Compound; Symmetry; Functional; Energy separation ΔE to the next valence band [eV]
NH3BH3; Pmn21; r2SCAN+rVV10; 0.22
orthorhombic strontium digermanide; -; r2SCAN meta-GGA; 0.09
orthorhombic MgInCl3; Pnma; r2SCAN+rVV10; 0.00
orthorhombic Tl2MgBrCl3; Immm; r2SCAN+rVV10; 0.97